Computed values

We ran r²SCAN on the (10-10) surface of BaHfSi3O9 in P-6c2 (ending in half a plane of O over O and Si and, on the other side, ending in half a plane of O over Si) and found that its mean E_surf is 1.70 J/m² and its average isotropic surface stress (positive = tensile) is 0.0 N/m.
When the point defect V_Mn^{×} in MnFe3B4 in Pm, No. 6 (manganese chemical potential at its upper limit) is calculated with r²SCAN, the unrelaxed defect formation energy is 2.44 eV and the total moment difference (final − initial) is -3 μB.
We ran r2SCAN+rVV10 on Tl2MnZr2Se6 in C2/m, No. 12 and found that its energy above the convex hull is 12 meV per atom, its cohesive energy of the solid is 4.46 eV per atom, its density is 6.22 g/cc and its ΔH_f (incl. SOC) is -1.131 eV per atom.
When Ta2Co8NiGa in P3m1, No. 156 is calculated with MACE-MPA-0 (machine-learned potential), the formation enthalpy is -0.11 eV per atom.
We ran PBEsol+DMFT on Ni2AgPb in I4/mmm, No. 139 and found that its maximum dynamically screened moment of a d shell in the paramagnetic state is 0.080 μB, its largest instantaneous d-shell magnetic moment is 0.941 μB and its quasiparticle mass renormalization is 1.431.
We ran r²SCAN on a (010)-oriented surface of CaLa3O4Se3 in Amm2, No. 38 (terminated by CaLa3O4Se3 over CaLa3O4Se3) and found that its electron work function is 3.27 eV.
We ran r2SCAN+rVV10 on CsInP in C2/m and found that its distance between the nearest indium and phosphorus atoms is 2.64 Å and its distance between the nearest cesium and phosphorus atoms is 3.44 Å.
We ran r2SCAN+rVV10 on Fm-3m Pt(111) on P-421c Pd4Se(110) and found that its ideal work of separation is 3.61 J/m², its d_min (film–substrate) is 2.65 Å and its ΔΦ (Pt relative to Pd4Se) is 1.10 eV.